Calculated properties

Li4Pt3Si [R32]; r2SCAN; volume of the conventional unit cell (hexagonal axes, 48 atoms): 680.2 Å³
NaPF6 (sodium hexafluorophosphate) [Fm-3m]; r2SCAN; conventional cell volume (32 atoms): 467.2 Å³
Cr12P7 [P-6]; r²SCAN+rVV10; conventional cell volume (Z = 1): 238.3 Å³
SnTiPtSe6 [R3]; rVV10; volume of the conventional unit cell (hexagonal axes): 653.5 Å³; number of formula units Z: 3
HfWO5 [I4mm]; AM05; unit cell volume: 267.6 Å³; number of atoms in the cell: 14
CsAgC2 [P42/mmc]; r2SCAN; volume of the unit cell (Z = 2): 242.1 Å³
CuAg2C3N3S3 [Cm]; r²SCAN-L; unit cell volume: 497.5 Å³; number of atoms in the cell: 24
PtZnGe4N4 [P42/mcm]; HSE06; volume of the unit cell: 634.7 Å³; number of atoms in the cell: 20
V2C [Pbcn]; revPBE; unit cell volume (12 atoms): 132.8 Å³; volume per atom: 11.07 Å³
Al2MoO6 [P-31m]; r2SCAN; unit cell volume: 83.52 Å³; number of atoms in the cell: 9; volume per atom: 9.280 Å³
Rb2KNaPt2C4 [Cm]; r2SCAN; volume of the conventional unit cell: 481.9 Å³; number of atoms in the cell: 20
Cd2HgSeTe2 [Imm2]; HISS; conventional cell volume: 391.4 Å³; number of atoms in the cell: 12; volume per atom: 32.62 Å³
HfH2S2 [C2/m]; r²SCAN+D3(BJ); volume of the unit cell: 191.8 Å³; number of formula units Z: 2
CrPd12 [Im-3]; SevenNet-l3i5 (machine-learned potential) (remark: not the ground state); volume of the conventional unit cell: 408.3 Å³; number of formula units Z: 2; volume per atom: 15.70 Å³
Ca4Po3Te [Pm-3m]; PBEsol; cell volume V (Z = 1): 263.9 Å³
Be2SnGeP4 [I-4]; r2SCAN; volume of the unit cell: 298.9 Å³; number of atoms in the cell: 16
AuCl (gold(I) chloride) [P63mc]; PBE+D3; conventional cell volume (4 atoms): 91.26 Å³
TiVGeC [P-6m2]; r2SCAN; unit cell volume: 99.92 Å³; number of formula units Z: 2
CmO [Fm-3m]; TM (remark: not the ground state); unit cell volume: 119.3 Å³; number of atoms in the cell: 8
VW [Fd-3m]; PBEsol; unit cell volume: 229.2 Å³; number of atoms in the cell: 16
Ga6NP4As [P3m1]; HSE06; conventional cell volume: 230.8 Å³; number of atoms in the cell: 12; volume per atom: 19.24 Å³
Mo2CoNiPt3 [Imm2]; r2SCAN; unit cell volume (Z = 2): 198.1 Å³; volume per atom: 14.15 Å³
CoIr2 [P-3m1]; optB86b-vdW; unit cell volume: 39.85 Å³; number of atoms in the cell: 3
RbKAu6S4 [Cm]; PBE; cell volume V (24 atoms): 697.3 Å³
FeVF6 [Fm-3m]; r²SCAN+U; cell volume V: 461.1 Å³; number of atoms in the cell: 32; volume per atom: 14.41 Å³
Ni3InP5 [P21]; r²SCAN+rVV10; cell volume V: 1136 Å³; number of formula units Z: 8
PdNi6Ag2In3 [P3m1]; PET-OMat-S (machine-learned potential); unit cell volume (12 atoms): 177.6 Å³
ScGaO3 [C2/m]; PBEsol; volume of the conventional unit cell (20 atoms): 235.2 Å³
LaTiVO6 [Pna21]; r2SCAN; volume of the conventional unit cell (Z = 4): 435.6 Å³; volume per atom: 12.10 Å³
NiZnTe [F-43m]; r²SCAN+rVV10; unit-cell volume: 209.2 Å³; number of formula units Z: 4; volume per atom: 17.43 Å³
BaMgZr2O6 [I-42m]; HSE06; conventional cell volume (Z = 2): 264.6 Å³; volume per atom: 13.23 Å³
ThCr2Si2-type BaPd2As2; PBEsol; volume of the conventional unit cell (10 atoms): 205.9 Å³